Q: What does MACE-MPA-0 (machine-learned potential) give for trigonal strontium lead selenide (Sr₂PbSe₃) (space group P3̄m1, #164)?
A: The unit cell volume is 186.3 Å³, the number of atoms in the cell is 6 and the volume per atom is 31.05 Å³.

Task: estimate the PET-MAD-S 1.6 (machine-learned potential) result for Ga2Al2C3 (space group R-3m).
Answer: unit cell volume (hexagonal axes, 21 atoms) 251.6 Å³

Task: estimate the PBEsol result for hexagonal cobalt silicide (Co₂Si) (space group P6₃/mmc, #194).
Answer: unit cell volume (6 atoms) 61.85 Å³

Task: estimate the PET-OMat-S (machine-learned potential) result for FeNi (space group Pm-3m).
Answer: unit cell volume (Z = 1) 22.90 Å³

Task: estimate the r2SCAN result for tetragonal intermetallic Ti₅Ru₄Pd (space group P4/mmm, #123).
Answer: unit cell volume (10 atoms) 146.4 Å³ and volume per atom 14.64 Å³

Task: estimate the PBEsol result for monoclinic HfNbSiGe (space group P2₁/m, #11).
Answer: cell volume 132.1 Å³ and number of formula units Z 2

Task: estimate the r2SCAN result for rhombohedral HIrS₂ (space group R3m, #160).
Answer: unit cell volume (hexagonal axes) 200.8 Å³ and number of atoms in the cell 12

Task: estimate the r2SCAN result for trigonal cadmium manganese sulfide (CdMnS₂) (space group P3m1, #156).
Answer: volume of the conventional unit cell (4 atoms) 93.84 Å³

Q: What does PET-MAD-S 1.6 (machine-learned potential) give for ScPtGa (space group Pnma)?
A: The conventional cell volume is 207.3 Å³, the number of formula units Z is 4 and the volume per atom is 17.28 Å³.

Task: estimate the PET-OMAD-S (machine-learned potential) result for tetragonal sodium platinum hydride (Na₂PtH₄) (space group I4/mmm, #139).
Answer: volume of the conventional unit cell (Z = 2) 179.0 Å³

Task: estimate the r2SCAN+D3(BJ) result for CdCl2 (space group P42/nmc).
Answer: unit cell volume (Z = 2) 146.9 Å³

Q: What does r2SCAN give for MgPd3O7 (space group P-1)?
A: The cell volume is 234.1 Å³ and the number of atoms in the cell is 22.

Q: What does r2SCAN+rVV10 give for tetragonal intermetallic TiNbAgAl₅ (space group P4/mmm, #123)?
A: The cell volume V (8 atoms) is 129.0 Å³.

Task: estimate the HSE06 result for Y2Sc2InN5 (space group C2).
Answer: cell volume V (40 atoms) 514.2 Å³ and volume per atom 12.86 Å³

Q: What does LDA give for orthorhombic intermetallic AgSn (space group Cmcm, #63)?
A: The cell volume (Z = 4) is 167.1 Å³.

Q: What does r2SCAN give for hexagonal niobium ruthenium germanide (NbRuGe) (space group P6̄2m, #189)?
A: The unit cell volume is 138.6 Å³, the number of formula units Z is 3 and the volume per atom is 15.40 Å³.